DFT results

With r2SCAN, we obtain for Sr<sub>2</sub>Pt<sub>3</sub>InAl<sub>4</sub> (space group P-4m2) an electrons per atom (filled shells, Al 3p) of 2.3 and a band centre from the Fermi level (filled shells, Al 3p) of -3.12 eV.

Calculations on the N<sub>i</sub> defect in Sr<sub>2</sub>TaN<sub>3</sub> (space group Cmc2<sub>1</sub>) with r2SCAN with HSE06 band edges yield a unpaired electrons (charge 0) of 1 and a unpaired electrons (charge -1) of 0.00.

With HSE06, we obtain for Bi<sub>2</sub>TeS<sub>2</sub> (space group R-3m) a calculated layer band gap of 1.89 eV.

With PET-MAD-S 1.6+D3(BJ) (machine-learned potential), we obtain for a sheet of InRhF6 (space group C2/m) (3 layers) a cleavage energy of 0.4 J/m².

Calculations on CdInIBr4 (space group C2/m) with r2SCAN+rVV10 yield a field gradient Vzz (Cd) of -2.80 ×10²¹ V/m², a field gradient's asymmetry (Cd) of 0.64, a field gradient Vzz (In) of 12.4 ×10²¹ V/m², a field gradient's asymmetry (In) of 0.89, a quadrupole coupling size (In) of 231 MHz and a highest NQR line (In) of 35.9 MHz.

Calculations on Mn(NH<sub>3</sub>)<sub>2</sub>I<sub>2</sub> (space group C2/m) with r2SCAN+U+rVV10 yield an energy above hull of 0.0 meV/atom, a density of 3.43 g/cm³ and a formation energy with spin-orbit coupling of -0.588 eV/atom. In the lab, Mn(NH3)2I2 (phase not stated) shows a formation enthalpy of -124.7 kcal/mol (single crystal, 298 K).

Calculations on TlPbYF<sub>6</sub> (space group P4<sub>2</sub>nm) with r2SCAN yield a mean Bader charge (Tl) of 0.89 e, a mean Bader charge (Pb) of 1.63 e, a mean Bader charge (Y) of 2.39 e and a mean Bader charge (F) of -0.82 e.

With r2SCAN, we obtain for YFeNi (space group Imma) a reflectance (450 nm) of 51 %, a reflectance (550 nm) of 56 %, a reflectance (633 nm) of 59 % and a reflectance (650 nm) of 60 %.

Calculations on CsV2WO8 (space group P-3m1) with HSE06 yield a calculated gap of one spin of 3.98 eV.

Calculations on Ca3Al3Sn2VO14 (space group P321) with HSE06+BSE yield a binding energy of the lowest direct exciton of 1.367 eV and an energy of the lowest bright exciton of 1.935 eV.

With r2SCAN+rVV10, we obtain for C10H16ClN3O3 (space group P-1) an energy above hull of 255 meV/atom, a cohesive energy of 4.46 eV/atom and a density of 1.49 g/cm³.

Calculations on LiNbO3-type magnesium titanate (space group R3c) (temperature: 300, mass of: Ti, mass: 92.9) with Boltzmann equation in r2SCAN, with Ti's mass set to 92.9 yield a mean lattice thermal conductivity at 300 K by the Boltzmann equation in r2SCAN, with one element's mass changed of 11.29 W/(m K), a lattice thermal conductivity in its best direction at 300 K by the Boltzmann equation in r2SCAN, with one element's mass changed of 11.58 W/(m K), a lattice thermal conductivity in its worst direction at 300 K by the Boltzmann equation in r2SCAN, with one element's mass changed of 11.15 W/(m K), a ratio of the best direction's lattice thermal conductivity to the worst's at 300 K by the Boltzmann equation in r2SCAN, with one element's mass changed of 1.04, a mean lattice thermal conductivity with one isotope of each element at 300 K by the Boltzmann equation in r2SCAN, with one element's mass changed of 11.44 W/(m K) and a mean width of the phonons, as a share of their frequency, at 300 K by the Boltzmann equation in r2SCAN, with one element's mass changed of 1.50 %.